Simulation summary

Task: estimate the r²SCAN result for Ag2ZnSiSe4 in I-4 (at 300 K).
Answer: frequency below which heat is carried in 100 nm grains (50%) 34 cm-1 and frequency below which heat is carried in 100 nm grains (90%) 120 cm-1

Task: estimate the r²SCAN result for amorphous Nb78Ge22 (remark: a learned potential made the glass).
Answer: Kubo-Greenwood resistivity at 300 K 155 μΩ cm